Calculated properties

## YSF (space group P63mc)
PET-MAD-S 1.6 (machine-learned potential) results
unit-cell volume (6 atoms): 115.2 Å³

## Zr2InC MAX phase (space group P63/mmc)
SevenNet-l3i5 (machine-learned potential) results
cell volume V (Z = 2): 149.3 Å³
volume per atom: 18.66 Å³

## Ta3SnS6 (space group P63/mcm)
DFT (r2SCAN) results
conventional cell volume (20 atoms): 423.6 Å³

## CdHg2ZnS4 (space group P3m1)
DFT (r2SCAN) results
conventional cell volume (8 atoms): 194.2 Å³
volume per atom: 24.28 Å³